Computed values

CoLiN (Pnma, No. 62); DFT (r2SCAN); formation energy per atom -0.26 eV per atom
AlGaIn2O6 (P-6m2, No. 187); PBEsol+D3(BJ) (remark: doubtful: it includes the strain energy of another functional's geometry); formation energy per atom -2.11 eV per atom
Sc7NBr12 (R-3); r²SCAN+rVV10; formation energy per atom -1.83 eV per atom
K2Te2Tl (Ibam, No. 72); r²SCAN+rVV10; formation energy per atom -0.82 eV per atom
CsFeHfS3 (P-1); DFT (r2SCAN); formation energy per atom -1.43 eV per atom
Ni15RhAl4 (P4/mmm); DFT (r2SCAN); formation energy per atom -0.33 eV per atom
NbW2Pd3 (P4/mmm); vdW-DF3-opt2; formation energy per atom -0.06 eV per atom
C16H26O2S2 (P-1, No. 2); r²SCAN+rVV10; formation energy per atom -0.18 eV per atom